{"formula": "Mg3HfTi2N6", "sg": "C2/m, #12", "xc": "DFT (r2SCAN)", "K/μ": 1.32, "compressional wave velocity [km/s]": 8.49, "v_t [km/s]": 5.22, "Debye sound velocity v_D [km/s]": 5.76, "θ_Debye [K]": 789, "minimum lattice contribution to the thermal conductivity [W m⁻¹ K⁻¹]": 2.2}